ordered Ge₀.₂₅Si₀.₇₅ (P4̄m2, no. 115) by DFT-PBE → volume of the conventional unit cell 86.30 Å³, number of atoms in the cell 4, volume per atom 21.57 Å³
ordered PbS₀.₂₅Se₀.₇₅ (Pmmm, no. 47) by DFT-PBEsol → volume of the conventional unit cell (8 atoms) 221.9 Å³, volume per atom 27.73 Å³
AlGaO₂Cl₂ (Pmm2, no. 25) by SevenNet-l3i5+D3(BJ) (machine-learned potential) → volume of the conventional unit cell (6 atoms) 92.89 Å³, volume per atom 15.48 Å³
Cs₂LuYSi₂S₈ (P2₁, no. 4) by DFT-r2SCAN → volume of the conventional unit cell (28 atoms) 753.2 Å³
C6H8Cl2N2Pt (P2/c) by rVV10 → volume of the conventional unit cell (38 atoms) 430.9 Å³, volume per atom 11.34 Å³
TaIrCu₃Ni (R3m, no. 160) by DFT-PBEsol → volume of the conventional unit cell (hexagonal axes, Z = 3) 220.8 Å³, volume per atom 12.26 Å³
RbAgCdS₂ (P2/c, no. 13) by PET-OMAD-S (machine-learned potential) → volume of the conventional unit cell 260.3 Å³, number of atoms in the cell 10
Sr₂Mg₁₂Pt₇ (P6̄, no. 174) by DFT-r2SCAN → volume of the conventional unit cell 420.0 Å³, number of formula units Z 1, volume per atom 20.00 Å³
PdAu₂Ga (Fmmm, no. 69) by DFT-HSE06 → volume of the conventional unit cell (32 atoms) 521.9 Å³
Pd₇InBi₁₃ (R3, no. 146) by DFT-r2SCAN → volume of the conventional unit cell (hexagonal axes) 1636 Å³, number of atoms in the cell 63
Rb2LiSc3S6 (P-3m1) by r²SCAN+rVV10 → volume of the conventional unit cell 261.8 Å³, number of atoms in the cell 12, volume per atom 21.82 Å³
Co₃Ru (P6̄m2, no. 187) by DFT-PBEsol → volume of the conventional unit cell 44.74 Å³, number of formula units Z 1
BaMnSe₃ (C2/c, no. 15) by r²SCAN+rVV10 → volume of the conventional unit cell 502.8 Å³, number of formula units Z 4
CsCaAs (P4/nmm) by DFT-PBEsol → volume of the conventional unit cell 214.9 Å³, number of atoms in the cell 6
Ga₃AlP₂As₂ (Pmm2, no. 25) by DFT-r2SCAN → volume of the conventional unit cell 172.2 Å³, number of formula units Z 1
C (R3̄, no. 148) by revPBE → volume of the conventional unit cell (hexagonal axes, 24 atoms) 137.1 Å³
Zr4CN3 (Pm-3m) by SCAN → volume of the conventional unit cell (Z = 1) 98.18 Å³
In₂Al₃As₂Sb₃ (Cm, no. 8) by DFT-PBEsol → volume of the conventional unit cell (20 atoms) 568.7 Å³
BeAu2I3Br (Cm) by DFT-PBEsol → volume of the conventional unit cell 441.9 Å³, number of formula units Z 2
Ta₂NbAu₆ (R3̄m, no. 166) by DFT-PBEsol → volume of the conventional unit cell (hexagonal axes, 27 atoms) 454.0 Å³
TlAsS₃ (Immm, no. 71) by r²SCAN+rVV10 → volume of the conventional unit cell 506.4 Å³, number of formula units Z 4
K₄Po₃ (R3̄m, no. 166) by r²SCAN+rVV10 → volume of the conventional unit cell (hexagonal axes, 21 atoms) 959.3 Å³
ZrTa3Si4 (Pmm2) by PET-OMAD-S (machine-learned potential) → volume of the conventional unit cell 129.5 Å³, number of formula units Z 1, volume per atom 16.19 Å³
K₆HgTe₄ (P6₃mc, no. 186) by DFT-PBE → volume of the conventional unit cell 919.8 Å³, number of formula units Z 2
Lu₆IrO₁₂ (R3̄, no. 148) by DFT-HSE06 → volume of the conventional unit cell (hexagonal axes) 731.4 Å³, number of formula units Z 3
Zr₄WSi₅ (R3̄m, no. 166) by DFT-PBEsol → volume of the conventional unit cell (hexagonal axes, 30 atoms) 547.9 Å³, volume per atom 18.26 Å³
SnNb₂O₆ (C2/c, no. 15) by optB86b-vdW → volume of the conventional unit cell (Z = 4) 469.4 Å³, volume per atom 13.04 Å³
chalcopyrite AgGaSe₂ by PET-OMAD-S (machine-learned potential) → volume of the conventional unit cell 388.9 Å³, number of atoms in the cell 16
antiperovskite Sr3SnO (Pm-3m) by optB86b-vdW → volume of the conventional unit cell (Z = 1) 134.5 Å³
GdSc₂GaAl (P4₂nm, no. 102) by DFT-r2SCAN → volume of the conventional unit cell 447.2 Å³, number of atoms in the cell 20
PbO (P6₃mc, no. 186) by rVV10 → volume of the conventional unit cell 174.2 Å³, number of atoms in the cell 8
Zr₃TiAs₄ (P3m1, no. 156) by MACE-MPA-0 (machine-learned potential) → volume of the conventional unit cell 158.0 Å³, number of formula units Z 1